DFT results

We ran r²SCANh on orthorhombic Mg11Zn24GeO36 (Fmm2) and found that its magnetic moment is 0.00 μB per formula unit.
When orthorhombic Na2VIO7 (Pmna) is calculated with r²SCAN+U, the magnetic moment is 0.00 μB/formula unit.
When tetragonal URuAl5 (P4/mmm) is calculated with HSEsol (remark: not the ground state), the magnetic moment is 2.13 μB/formula unit.
When orthorhombic Zn3SeS2 (Imm2) is calculated with r2SCAN, the magnetic moment is 0.00 μB per formula unit.
When triclinic Ge3Se4 (P-1) is calculated with r2SCAN, the total magnetic moment is 0.00 μB/formula unit.
We ran PBE on hexagonal CsBi2 (P6_3/mmc) and found that its net moment is 0.00 μB/formula unit.
When monoclinic Ra3CoO4 (C2/c) is calculated with r²SCAN+U (remark: the magnetic order is undecided), the magnetic moment per formula unit is 3.00 μB.
When hexagonal Sr3Ag2AuBi3 (P6_3/mmc) is calculated with r2SCAN, the total spin moment is 0.00 μB/formula unit.
We ran WC on Co2CrSi Heusler alloy and found that its total spin moment is 4.00 μB per formula unit.
We ran HSE06 on SrFeBi2O6 (R3) and found that its magnetic moment per formula unit is 4.0 μB.
We ran rSCAN on CrFeSi2 (Fm-3m) (remark: another spin order may be lower) and found that its total magnetic moment per formula unit is 1.74 μB.
When orthorhombic AgFe2GaTe4 (Fmm2) is calculated with r2SCAN (remark: not the ground state), the net magnetic moment per f.u. is 7.70 μ_B.
When tetragonal Ag2BaS2 (I4/mmm) is calculated with r²SCAN+rVV10, the magnetic moment is 0.00 μB per formula unit.
When tetragonal CoPt5 (P4/mmm) is calculated with LDA, the net magnetic moment per f.u. is 2.57 μ_B.
When hexagonal BaO (P6_3/mmc) is calculated with r2SCAN, the magnetic moment is 0.00 μB/formula unit.
We ran r2SCAN on trigonal Y2CF2 (P-3m1) and found that its magnetic moment is 0.00 μB/formula unit.
When tetragonal YSbSe (I4/mmm) is calculated with r²SCAN+rVV10, the total magnetic moment is 0.00 μB/formula unit.
We ran r2SCAN on orthorhombic Cu2CoSnSe4 (Fmm2) and found that its total magnetic moment is 0.00 μB/formula unit.
We ran r²SCAN+U on triclinic CuNbO3Cl (P-1) and found that its total spin moment is 0.00 μB per formula unit.
When Ba13In2 (P-1) is calculated with r2SCAN, the total spin moment per formula unit is 0.00 μB.
When orthorhombic NaMnF3 (Pnma) is calculated with PBE, the total spin moment per formula unit is 0.00 μB.
When AgNi2Co3 (P4/mmm) is calculated with PBEsol (remark: another spin order may be lower), the magnetic moment per formula unit is 6.43 μB.
When triclinic La8PtUTa6O32 (P1) is calculated with r²SCANh, the net moment is 0.00 μB/formula unit.
We ran PBE on monoclinic Li2CrO3 (Cc) (remark: another spin order may be lower) and found that its magnetic moment is 2.00 μB per formula unit.